According to r2SCAN, Ba2La(CO3)3F [P21/m] (at 300 K) has a cubic forces at classical thermal displacements percent of harmonic of 14.
At the r2SCAN+rVV10 level, Bi2Sr5Te2S6 [P-3m1] (absolute temperature 600 K) shows a cubic forces at classical thermal displacements percent of harmonic of 28, a four phonon percent of heat carrying phonons scattering of 15 and a tunnelling percent of conductivity of 16.
At the r2SCAN level, MnSrPF [P4/nmm] (absolute temperature 600 K) shows a cubic forces at classical thermal displacements percent of harmonic of 28, a four phonon percent of heat carrying phonons scattering of 12 and a tunnelling percent of conductivity of 4.
At the r2SCAN level, Co2MnGe [Fm-3m] (at 300 K) shows a cubic forces at classical thermal displacements percent of harmonic of 14, a four phonon percent of heat carrying phonons scattering of 13 and a tunnelling percent of conductivity of 1.
According to r2SCAN, Zn2SiO5 [Imm2] (absolute temperature 600 K) has a cubic forces at classical thermal displacements percent of harmonic of 22, a four phonon percent of heat carrying phonons scattering of 29 and a tunnelling percent of conductivity of 14.
At the r2SCAN+U level, Ce2BaO4 [Pnma] (absolute temperature 300 K) shows a cubic forces at classical thermal displacements percent of harmonic of 16, a four phonon percent of heat carrying phonons scattering of 11 and a tunnelling percent of conductivity of 15.
According to r2SCAN+U, VIn2MgO6 [P1] (absolute temperature 600 K) has a cubic forces at classical thermal displacements percent of harmonic of 22, a four phonon percent of heat carrying phonons scattering of 9 and a tunnelling percent of conductivity of 16.
At the r2SCAN+U level, MoInO4 [P2_1/c] (absolute temperature 600 K) shows a cubic forces at classical thermal displacements percent of harmonic of 22, a four phonon percent of heat carrying phonons scattering of 10 and a tunnelling percent of conductivity of 23.
According to r2SCAN, Sr2Re6S11 [R-3c] (at 300 K) has a cubic forces at classical thermal displacements percent of harmonic of 12, a four phonon percent of heat carrying phonons scattering of 13 and a tunnelling percent of conductivity of 7.
At the r2SCAN level, Cr4FeCuSe8 [F-43m] (absolute temperature 300 K) shows a cubic forces at classical thermal displacements percent of harmonic of 18, a four phonon percent of heat carrying phonons scattering of 5 and a tunnelling percent of conductivity of 2.
At the r2SCAN level, strontium magnesium pyrophosphate [P2_1/c] (absolute temperature 600 K) shows a cubic forces at classical thermal displacements percent of harmonic of 19, a four phonon percent of heat carrying phonons scattering of 19 and a tunnelling percent of conductivity of 44.
According to r2SCAN, TaGaSrO5 [C2/c] (absolute temperature 300 K) has a cubic forces at classical thermal displacements percent of harmonic of 16, a four phonon percent of heat carrying phonons scattering of 10 and a tunnelling percent of conductivity of 11.
According to r2SCAN+rVV10, Sr2TeI2 [P-3m1] (absolute temperature 300 K) has a cubic forces at classical thermal displacements percent of harmonic of 24, a four phonon percent of heat carrying phonons scattering of 13 and a tunnelling percent of conductivity of 3.
At the r2SCAN level, PtPdF6 [R-3] (absolute temperature 300 K) shows a cubic forces at classical thermal displacements percent of harmonic of 17, a four phonon percent of heat carrying phonons scattering of 12 and a tunnelling percent of conductivity of 3.
At the r2SCAN+U level, RbFe(SO4)2 [P-3] (at 300 K) shows a cubic forces at classical thermal displacements percent of harmonic of 14.
According to r2SCAN+U, inverse trirutile Cr2WO6 [P42/mnm] (at 600 K) has a cubic forces at classical thermal displacements percent of harmonic of 20, a four phonon percent of heat carrying phonons scattering of 6 and a tunnelling percent of conductivity of 5.